Simulation summary

Y₃Zn₇Ga₄ (C2/m) by DFT-r2SCAN -> hyperbolic bandwidth 0.00 eV, avg. Im ε_inter for λ from 800 to 2500 nm 42
Sc5P4Se (I4/m) by DFT-r2SCAN -> hyperbolic bandwidth 0.00 eV, avg. Im ε_inter for λ from 800 to 2500 nm 3.1
LaCu (Pnma) by DFT-r2SCAN -> hyperbolic bandwidth 0.00 eV, avg. Im ε_inter for λ from 800 to 2500 nm 48
CaPd3Zn2 (P6/mmm) by DFT-r2SCAN -> hyperbolic bandwidth 0.22 eV, avg. Im ε_inter for λ from 800 to 2500 nm 18
MgHf2C (P63/mmc) by DFT-r2SCAN -> hyperbolic bandwidth 0.00 eV, avg. Im ε_inter for λ from 800 to 2500 nm 20
BaMg₄Ga (Pmma) by DFT-r2SCAN -> hyperbolic bandwidth 0.00 eV, avg. Im ε_inter for λ from 800 to 2500 nm 36
SrMgPd₂Ga₂ (P3̄m1) by DFT-r2SCAN -> hyperbolic bandwidth 0.36 eV, avg. Im ε_inter for λ from 800 to 2500 nm 23
Sc₂Cu₄Zn₅ (Fmmm) by DFT-r2SCAN -> hyperbolic bandwidth 0.00 eV, avg. Im ε_inter for λ from 800 to 2500 nm 54
La3PdAg2In3 (P-62m) by DFT-r2SCAN -> hyperbolic bandwidth 0.00 eV, avg. Im ε_inter for λ from 800 to 2500 nm 33
Li₂PdH₅ (Cmcm) by DFT-r2SCAN -> hyperbolic bandwidth 3.54 eV, avg. Im ε_inter for λ from 800 to 2500 nm 0.45
CrMnPd₄Ga₂ (P4/mmm) by DFT-r2SCAN -> hyperbolic bandwidth 0.00 eV, avg. Im ε_inter for λ from 800 to 2500 nm 34
Hf2TaIr (P4/mmm) by DFT-r2SCAN -> hyperbolic bandwidth 0.00 eV, avg. Im ε_inter for λ from 800 to 2500 nm 47
Ca8Pt2In (C2/m) by DFT-r2SCAN -> hyperbolic bandwidth 0.00 eV, avg. Im ε_inter for λ from 800 to 2500 nm 32
ScCuGa5 (P4/mmm) by DFT-r2SCAN -> hyperbolic bandwidth 0.00 eV, avg. Im ε_inter for λ from 800 to 2500 nm 45
Y2Al (I4/mmm) by DFT-r2SCAN -> hyperbolic bandwidth 0.00 eV, avg. Im ε_inter for λ from 800 to 2500 nm 37
NbRh₂Al₃ (P4/mmm) by DFT-r2SCAN -> hyperbolic bandwidth 0.00 eV, avg. Im ε_inter for λ from 800 to 2500 nm 32